Simulation summary

Task: estimate the r²SCAN result for the (101) surface of AgZn2GaSe4 (#121).
Answer: surface energy 0.45 J/m^2